Computed values

According to r2SCAN+rVV10 shifted to the HSE06 gap, C44H26 (P-1) has a calculated E_onset − Eg of 0.02 eV, a direct absorption edge (α = 10 μm⁻¹) of 2.57 eV, a linear absorption coefficient (direct transitions, 589 nm) of 0.00 per μm and an ideal solar cell efficiency η (thickness L = 0.5 μm, direct absorption) of 13.1 %.
According to r2SCAN+rVV10 shifted to the HSE06 gap, Ba2AlGeP (P21/m) has a calculated E_onset − Eg of 0.28 eV, a direct absorption edge (α = 10 μm⁻¹) of 1.09 eV, a linear absorption coefficient (direct transitions, 589 nm) of 31 per μm and an ideal solar cell efficiency η (thickness L = 0.5 μm, direct absorption) of 15.7 %.
According to r2SCAN+rVV10 shifted to the HSE06 gap, Dy2PmSe6Tl3 (C2/m) (remark: 4f levels left out) has a calculated E_onset − Eg of 1.06 eV, a direct absorption edge (α = 10 μm⁻¹) of 3.43 eV, a linear absorption coefficient (direct transitions, 589 nm) of 0.00 per μm and an ideal solar cell efficiency η (thickness L = 0.5 μm, direct absorption) of 4.6 %.
According to r2SCAN+rVV10 shifted to the HSE06 gap, BiInSr (P3m1) has a calculated E_onset − Eg of 0.39 eV, a direct absorption edge (α = 10 μm⁻¹) of 0.74 eV, a linear absorption coefficient (direct transitions, 589 nm) of 44 per μm and an ideal solar cell efficiency η (thickness L = 0.5 μm, direct absorption) of 3.2 %.
According to r2SCAN shifted to the HSE06 gap, CrN5Sr6 (P63/mcm) has a calculated E_onset − Eg of 0.06 eV, a direct absorption edge (α = 10 μm⁻¹) of 2.13 eV and an ideal solar cell efficiency η (thickness L = 0.5 μm, direct absorption) of 30.4 %.
According to r2SCAN+rVV10 shifted to the HSE06 gap, Ga2AsSe4 (P4/nnc) has a calculated E_onset − Eg of 0.17 eV, a direct absorption edge (α = 10 μm⁻¹) of 2.59 eV, a linear absorption coefficient (direct transitions, 589 nm) of 0.00 per μm and an ideal solar cell efficiency η (thickness L = 0.5 μm, direct absorption) of 14.6 %.
According to r2SCAN+rVV10 shifted to the HSE06 gap, Br5InLi4 (P3m1) has a calculated E_onset − Eg of 0.81 eV, a direct absorption edge (α = 10 μm⁻¹) of 3.01 eV, a linear absorption coefficient (direct transitions, 589 nm) of 0.00 per μm and an ideal solar cell efficiency η (thickness L = 0.5 μm, direct absorption) of 4.7 %.
According to r2SCAN shifted to the HSE06 gap, MgMnN2 (R-3m) has a calculated E_onset − Eg of 0.16 eV, a direct absorption edge (α = 10 μm⁻¹) of 2.47 eV, a linear absorption coefficient (direct transitions, 589 nm) of 0.46 per μm and an ideal solar cell efficiency η (thickness L = 0.5 μm, direct absorption) of 18.9 %.
At the r2SCAN shifted to the HSE06 gap level, BCsS4Zr (P21/m) shows a calculated E_onset − Eg of 0.24 eV, a direct absorption edge (α = 10 μm⁻¹) of 3.25 eV, a linear absorption coefficient (direct transitions, 589 nm) of 0.00 per μm and an ideal solar cell efficiency η (thickness L = 0.5 μm, direct absorption) of 15.0 %.
At the r2SCAN shifted to the HSE06 gap level, Fr2AgF8 (I4/mmm) shows a calculated E_onset − Eg of 0.09 eV, a direct absorption edge (α = 10 μm⁻¹) of 2.48 eV, a linear absorption coefficient (direct transitions, 589 nm) of 0.00 per μm and an ideal solar cell efficiency η (thickness L = 0.5 μm, direct absorption) of 6.0 %.
According to r2SCAN+rVV10 shifted to the HSE06 gap, Cl6Cu2Sn (R-3) has a calculated E_onset − Eg of 0.11 eV, a direct absorption edge (α = 10 μm⁻¹) of 2.45 eV, a linear absorption coefficient (direct transitions, 589 nm) of 0.10 per μm and an ideal solar cell efficiency η (thickness L = 0.5 μm, direct absorption) of 18.1 %.
At the r2SCAN shifted to the HSE06 gap level, Ho2Li3Se6Tb (C2/m) (remark: 4f levels left out) shows a calculated E_onset − Eg of 1.16 eV, a direct absorption edge (α = 10 μm⁻¹) of 3.57 eV, a linear absorption coefficient (direct transitions, 589 nm) of 0.00 per μm and an ideal solar cell efficiency η (thickness L = 0.5 μm, direct absorption) of 0.8 %.
At the r2SCAN+U shifted to the HSE06 gap level, AlCoLi4O6 (C2) shows a calculated E_onset − Eg of 0.04 eV, a direct absorption edge (α = 10 μm⁻¹) of 2.35 eV, a linear absorption coefficient (direct transitions, 589 nm) of 0.00 per μm and an ideal solar cell efficiency η (thickness L = 0.5 μm, direct absorption) of 18.7 %.
At the r2SCAN+rVV10 shifted to the HSE06 gap level, MnScSe3Tl (Cmcm) shows a calculated E_onset − Eg of 0.26 eV, a direct absorption edge (α = 10 μm⁻¹) of 2.78 eV, a linear absorption coefficient (direct transitions, 589 nm) of 0.00 per μm and an ideal solar cell efficiency η (thickness L = 0.5 μm, direct absorption) of 13.6 %.
At the r2SCAN+rVV10 shifted to the HSE06 gap level, AlCdGaSe4 (I-4) shows a calculated E_onset − Eg of 0.04 eV, a direct absorption edge (α = 10 μm⁻¹) of 3.58 eV, a linear absorption coefficient (direct transitions, 589 nm) of 0.00 per μm and an ideal solar cell efficiency η (thickness L = 0.5 μm, direct absorption) of 8.3 %.
At the r2SCAN+rVV10 shifted to the HSE06 gap level, MoS6W2 (P-6m2) shows a calculated E_onset − Eg of 0.72 eV, a direct absorption edge (α = 10 μm⁻¹) of 2.31 eV, a linear absorption coefficient (direct transitions, 589 nm) of 0.37 per μm and an ideal solar cell efficiency η (thickness L = 0.5 μm, direct absorption) of 13.1 %.